Calculations on Nb3Co (Pm-3n) with hybrid DFT (HSE06) yield a volume of the conventional unit cell (8 atoms) of 127.6 Å³.